Calculated properties

Calculations on conduction-band electrons in monoclinic SnGe₄O₉ (#5) with HSE06 with spin–orbit coupling yield a peak τ-scaled power factor σS²/τ at 300 K of 19 ×10¹⁰ W/(m K² s), a peak τ-scaled power factor σS²/τ at 600 K of 37 ×10¹⁰ W/(m K² s) and a peak τ-scaled power factor σS²/τ at 900 K of 42 ×10¹⁰ W/(m K² s).
Calculations on tetragonal WCr₈ (#139) with r2SCAN yield a slope of ln(magnetic moment) vs. ln(volume) of 2.02 and a bulk modulus of 123 GPa.
With HSE06, we obtain for tetragonal PbIn₂Te₄ (#97) a calculated band-gap energy of 1.18 eV.
With r2SCAN, we obtain for monoclinic Pd₂VSe₄ (#12) a maximum local spin magnetic moment μ_spin within a sphere of 1.72 μ_B.
With r2SCAN, we obtain for RbNaMgP2O7 (Cmc21) an effective mass of holes in the a direction of 1.3 m₀.
Calculations on Ti substituting for Zr in ZrMoO4 (I41/amd) (1 in 4) with r2SCAN yield an a-axis length of 4.974 angstrom, a lattice parameter c of 9.950 angstrom, a mean distance between the dopant and its 8 nearest neighbours of 2.117 angstrom and a volumetric strain based on volume per atom of -2.171 %.
With HSE06 with spin–orbit coupling, we obtain for conduction-band electrons in cubic Y₃Cu₃Sb₄ (#220) a thermopower S with 1e+18 carriers/cm³ at 600 K of -402 uV/K, a thermopower S with 1e+19 carriers/cm³ at 600 K of -276 uV/K, a thermopower S with 1e+20 carriers/cm³ at 600 K of -113 uV/K and a thermopower S with 1e+21 carriers/cm³ at 600 K of -54 uV/K.
With r2SCAN, we obtain for cubic Yb₄Rh₇Ge₆ (#229) a shortest Rh–Ge bond length of 2.55 angstrom and a shortest Yb–Rh bond length of 2.94 angstrom.
Calculations on LaY4Pd5 (P4/mmm) with r2SCAN yield an ε1 at 633 nm of -5.2 and an imaginary relative permittivity (2nk) at 633 nm of 12.
With r2SCAN shifted to the HSE06 gap, we obtain for monoclinic Y₃BiO₃ (#12) a calculated E_onset − Eg of 0.58 eV, an energy at which direct absorption first reaches 10 per micrometre of 1.54 eV, a 589 nm absorption coefficient due to k-conserving transitions of 10 per μm and a limiting efficiency of a 0.5-micrometre-thick solar cell based on the direct absorption spectrum of 14.0 %.
With r2SCAN+rVV10 shifted to the HSE06 gap, we obtain for orthorhombic EuAl₂Se₂S₂ (#66) a refractive index at 589 nm for light polarized along a of 2.22, a refractive index nb at 589 nm of 2.15 and a refractive index n in the crystallographic c direction at λ = 589 nm of 2.19.
Calculations on perovskite TmVO₃ with r2SCAN yield a theoretical density of 8.17 g/cm³ and an energy relative to competing phases of -27 meV atom⁻¹.
Calculations on Hf3PtAl3Ge2 (P-62m) with r2SCAN yield an unscreened Drude plasma energy of 3.14 eV, a minimum principal-axis bare plasma energy ħω_p,min of 2.29 eV, a lowest plasmon energy ħω_pl of 18.29 eV, a solar absorptance of an opaque sample of 46 %, a visible light transmittance of a 10 nm film of 20 % and a spectral width of the hyperbolic regime of 0.00 eV.
With r2SCAN, we obtain for trigonal Cs₂PtF₆ (#164) an energy above the convex hull of 0.0 meV atom⁻¹, a cohesive energy of the solid of 3.77 eV/atom, a theoretical density of 5.67 g/cm³ and a formation energy E_f calculated with spin–orbit coupling (SOC) of -2.420 eV/atom.
Calculations on monoclinic CuFe₂(P₂O₇)₂ (#14) with r2SCAN+U yield a shear modulus G of 44.3 GPa, a Young's modulus (Y) of 107 GPa, a Poisson ratio of 0.21, a theoretical density of 3.24 g/cm³, a bulk modulus of 60.5 GPa and a universal anisotropy of 0.44.
With r2SCAN, we obtain for trigonal InAlTeO₆ (#163) a n(In 5s) per atom summed over filled states of 0.5, an occupied In 5s band center relative to the valence band maximum of -5.10 eV, a n(In 5p) per atom summed over filled states of 0.7, an occupied In 5p band center relative to the valence band maximum of -3.49 eV, a n(Al 3p) per atom summed over filled states of 0.6 and an occupied Al 3p band center relative to the valence band maximum of -3.56 eV.
Calculations on the tetragonal Mg₄PtCu (100) surface (#97) (12.8 Å film) with r2SCAN+D3(BJ)-ATM (remark: doubtful) yield a mean density of states in a window of roughly ±0.2 eV centred on EF of 0.335 states/eV per atom.
With r2SCAN, we obtain for Pb2MgSnTe4 (R3m) (+2% biaxial strain in the (11-20) plane) an energy relative to the unstrained structure of 3.811 meV atom⁻¹ and an average of the two in-plane principal stresses (tension taken as positive) of 0.689 GPa.
Calculations on orthorhombic Sr₃GeSe₄ (#25) with r2SCAN+rVV10 yield a bulk modulus B0 of 46 GPa.
Calculations on trigonal V₃Br₇Cl (#156) with r2SCAN+U+rVV10 yield a zz component of the V electric-field-gradient tensor in its principal axis system of -3.26 ×10²¹ V/m², an EFG asymmetry parameter η at the V site of 0.01, a V quadrupolar coupling constant CQ (absolute value) of 4.10 MHz, a maximum vanadium nuclear quadrupole resonance (NQR) frequency of 0.880 MHz, a zz component of the Cl electric-field-gradient tensor in its principal axis system of -3.60 ×10²¹ V/m² and an EFG asymmetry parameter η at the Cl site of 0.00.
With r2SCAN, we obtain for trigonal MnCoGe (#156) an average on-site force constant of Mn of 119 N/m, an average on-site force constant of Co of 136 N/m and an average on-site force constant of Ge of 164 N/m.
Calculations on a neutral native Al interstitial (Alᵢ) in rhombohedral In₄Al₃P₇ (#160) (42-atom cell) with LDA yield a calculated gap between the highest occupied and lowest unoccupied levels of 0.000 eV.
With r2SCAN with spin–orbit coupling, we obtain for Na2UW2O10 (P-1) a magnitude of the valence-band spin splitting of 0.00 meV, a spin-splitting parameter α of the valence band of 0.00 eV Å, a SOC-induced conduction-band spin splitting of 0.00 meV and a linear spin-splitting coefficient of the conduction band of 0.00 eV Å.
Calculations on the ErAu/β-Ga₂O₃ (-201) interface with r2SCAN yield an interface energy of -4.23 J/m².
Calculations on MnCoAs2 (P-3m1) with r2SCAN yield a plasma energy ħω_p of 4.85 eV, a root mean square (RMS) electron velocity on the Fermi surface of 6.67 ×10⁵ m/s, an interconnect figure of merit ρλ of 14.6 ×10⁻¹⁶ Ω m², a minimum plasma frequency of 4.29 eV, a highest plasma frequency ωp in any direction of 5.11 eV and a resistivity scaling figure of merit ρλ for the best axis of 13.2 ×10⁻¹⁶ Ω m².
With r2SCAN, we obtain for YZr3N4 (P63mc) a shear modulus G of 150 GPa and a Young's modulus (Y) of 371 GPa.
Calculations on electrons in Li2NbO3 (C2/m) with HSE06 with spin–orbit coupling yield a thermopower S with 1e+18 carriers/cm³ at 900 K of -761 uV/K, a thermopower S with 1e+19 carriers/cm³ at 900 K of -564 uV/K, a thermopower S with 1e+20 carriers/cm³ at 900 K of -366 uV/K and a thermopower S with 1e+21 carriers/cm³ at 900 K of -171 uV/K.
Calculations on monoclinic PdSnTe₄ (#10) with r2SCAN+rVV10 yield a Fermi-level DOS including spin-orbit effects of 0.44 per eV per atom.
Calculations on triclinic C₁₉H₁₅N₃O (#2) with r2SCAN+rVV10 yield a mean Bader charge on carbon atoms of 0.21 e, a mean Bader charge on hydrogen atoms of 0.05 e, a mean Bader charge on oxygen atoms of -1.16 e and a mean Bader charge on nitrogen atoms of -1.23 e.
Calculations on hexagonal Sc₅HfGa₃ (#193) with r2SCAN yield a shortest Sc–Ga bond length of 2.76 angstrom, a minimum Hf–Hf interatomic distance of 3.03 angstrom and a minimum Sc–Sc interatomic distance of 3.03 angstrom.
With r2SCAN+rVV10, we obtain for Pm-3m LaMg (100) grown on Fm-3m Na₂O (111) (remark: this method failed a lab check: work of separation) a work of separation of 0.920 J/m².
Calculations on monoclinic CsNpV₂O₈ (#12) with r2SCAN+U yield a formation energy per atom of -2.63 eV/atom.